Computed values

| Crystal | Symmetry | Case | Functional | Result |
|---|---|---|---|---|
| In2TiF6 | C2/m | (010) surface, 15.0 Å film | r²SCAN | surface energy 0.1 J/m2 |
| trigonal MnSnCl6 | P312, #149 | same cell size and shape as MgSnCl6 | r²SCAN | net magnetic moment 0.6 μB/atom |
| chalcopyrite MgSiP2 | I-42d | at 300 K | r²SCAN | cubic forces at classical thermal displacements percent of harmonic 17; four phonon percent of heat carrying phonons scattering 7; tunnelling percent of conductivity 1 |
| tetragonal PrCuAl3(112) | I4mm, #107 | Cu-terminated, with PrAl2 beneath and, on the other side, Al-terminated, with PrAl2 beneath | r²SCAN | mean surface energy 1.34 J/m²; mean tensile surface stress averaged over directions 0.8 N/m |